{"compound": "tetragonal Hf2InRh3", "space_group": "P4/mmm, no. 123", "method": "r2SCAN", "energy above hull (E_hull) [meV per atom]": 60, "cohesive energy per atom [eV per atom]": 6.08, "density of states at the Fermi energy [per eV per atom]": 0.54, "bare Sommerfeld coefficient [mJ/(mol K²)]": 7.62, "density [g/cc]": 12.65, "ΔEf with SOC [eV per atom]": -0.841}
{"compound": "orthorhombic AsGa5P4", "space_group": "Imm2, no. 44", "method": "PBEsol", "wavenumber of the lowest-lying optical phonon at the Brillouin zone centre (negative if imaginary) [1/cm]": 69.75, "average high-frequency dielectric constant": 11.20, "αV/3 (300 K) [ppm/°C]": 4.767, "overall Grueneisen parameter (T = 300 K)": 0.653, "heat capacity Cp at 300 K [J/(mol K)]": 221.8, "entropy at 298.15 K [J/(mol K)]": 279.1}
{"compound": "trigonal S2V", "space_group": "P-3m1, no. 164", "method": "PBEsol+DMFT", "Sommerfeld coefficient γ [mJ/(mol K²)]": 7.212}
{"compound": "monoclinic MnO6V2", "space_group": "C2/c, no. 15", "method": "r2SCAN+U", "constant-volume heat capacity (Cv, 50 K) [J/(mol K)]": 29.7, "constant-volume heat capacity (Cv, 100 K) [J/(mol K)]": 76.5, "constant-volume heat capacity (Cv, 200 K) [J/(mol K)]": 134.1, "constant-volume heat capacity (Cv, 298 K) [J/(mol K)]": 164.7, "constant-volume heat capacity (Cv, 600 K) [J/(mol K)]": 203.4, "constant-volume heat capacity (Cv, 1000 K) [J/(mol K)]": 216.0}
{"compound": "cubic CoIn4", "space_group": "Im-3m, no. 229", "method": "r2SCAN", "cohesive energy per atom [eV per atom]": 2.86, "density of states at the Fermi energy [per eV per atom]": 0.48, "bare Sommerfeld coefficient [mJ/(mol K²)]": 5.60, "density [g/cc]": 7.50}
{"compound": "cubic GeNi7", "space_group": "Fm-3m, no. 225", "system": "(001) biaxial strain, ε = +1.2%", "method": "PBEsol+DMFT", "Sommerfeld coefficient γ [mJ/(mol K²)]": 81.84}
{"compound": "tetragonal IrNiW2", "space_group": "P4/mmm, no. 123", "method": "PBEsol+DMFT", "Sommerfeld coefficient γ [mJ/(mol K²)]": 5.808}
{"compound": "monoclinic AlF6Na3", "space_group": "P2_1/c, no. 14", "method": "r2SCAN", "constant-volume heat capacity (Cv, 50 K) [J/(mol K)]": 36, "constant-volume heat capacity (Cv, 100 K) [J/(mol K)]": 98, "constant-volume heat capacity (Cv, 200 K) [J/(mol K)]": 174, "constant-volume heat capacity (Cv, 298 K) [J/(mol K)]": 207, "constant-volume heat capacity (Cv, 600 K) [J/(mol K)]": 237, "constant-volume heat capacity (Cv, 1000 K) [J/(mol K)]": 245, "measured": "heat capacity = 215.89 J/(mol K) (298 K)"}
{"compound": "hexagonal CrN", "space_group": "P6_3/mmc, no. 194", "method": "r2SCAN", "constant-volume heat capacity (Cv, 50 K) [J/(mol K)]": 1.4, "constant-volume heat capacity (Cv, 100 K) [J/(mol K)]": 9.0, "constant-volume heat capacity (Cv, 200 K) [J/(mol K)]": 25.4, "constant-volume heat capacity (Cv, 298 K) [J/(mol K)]": 35.2, "constant-volume heat capacity (Cv, 600 K) [J/(mol K)]": 45.4, "constant-volume heat capacity (Cv, 1000 K) [J/(mol K)]": 48.2, "measured": "CrN (Fm-3m): heat capacity = 52.4 J/(mol K)"}
{"compound": "Heusler AlHfPd2 (110) surface", "system": "4.5 Å thin film", "method": "PBEsol+DMFT", "Sommerfeld coefficient γ [mJ/(mol K²)]": 8.968}
{"compound": "CoIn2", "system": "(101) film, about 8 Å thick, with Fe for the outermost Co", "method": "PBEsol+DMFT", "Sommerfeld coefficient γ [mJ/(mol K²)]": 20.262}
{"compound": "tetragonal CoIn3La4", "space_group": "P4/mmm, no. 123", "method": "r2SCAN", "energy above hull (E_hull) [meV per atom]": 58, "cohesive energy per atom [eV per atom]": 3.92, "density of states at the Fermi energy [per eV per atom]": 0.56, "bare Sommerfeld coefficient [mJ/(mol K²)]": 10.48, "density [g/cc]": 6.87}